HfRb2S3 (space group Cmc2_1) by PBE => unit cell volume 761.0 Å³, number of formula units Z 4
palladous chloride (space group C2/m) by r²SCAN+rVV10 => cell volume (6 atoms) 137.4 Å³, volume per atom 22.90 Å³
Zn2HgCd3Se6 (space group P3m1) by PBE => conventional cell volume 333.7 Å³, number of atoms in the cell 12
TiCdAg2S2Se2 (space group Fmm2) by r2SCAN => unit cell volume (32 atoms) 796.2 Å³
Cr2WV6 (space group P-1) by r2SCAN => conventional cell volume 120.0 Å³, number of atoms in the cell 9, volume per atom 13.33 Å³
AgNi3Zr8 (space group P4/mmm) by r2SCAN => unit cell volume (12 atoms) 230.3 Å³
wurtzite beryllium monosulfide (space group P6_3mc) by SCAN+rVV10 => cell volume V (4 atoms) 57.27 Å³
NiSc2Se4 (space group Fd-3m) by PBE (remark: not the ground state) => volume of the conventional unit cell 1294 Å³, number of formula units Z 8
Ti3HfC2N2 (space group R-3m) by HISS => volume of the conventional unit cell (hexagonal axes, 24 atoms) 244.2 Å³
cotunnite-type SrH2 (space group Pnma) by r²SCAN0 => unit cell volume 177.5 Å³, number of atoms in the cell 12, volume per atom 14.79 Å³
Ba4PtAg (space group C2/m) by BEEF-vdW => unit cell volume (Z = 2) 603.7 Å³
ZnFe2O3 (space group F222) by r²SCAN+U => conventional cell volume 292.3 Å³, number of formula units Z 4
AgNS3 (space group R3m) by SOGGA => unit cell volume (hexagonal axes) 268.2 Å³, number of formula units Z 3
FeV7O12F4 (space group Amm2) by PBE+U => unit cell volume (Z = 2) 531.8 Å³
Re3Ni (space group Pmmn) by r²SCAN+rVV10 => unit-cell volume (8 atoms) 108.0 Å³
Li3PTe2S2 (space group Pc) by PBEsol => unit cell volume (16 atoms) 378.3 Å³